{"formula": "ZrTe4", "sg": "P4/mcc", "xc": "r2SCAN+rVV10", "average interband contribution to Im(ε) in the 800–2500 nm range": 11}
{"formula": "Mg6Si4C4O7", "sg": "P-3m1", "xc": "DFT-r2SCAN", "volume per atom [Å^3/atom]": 9.7}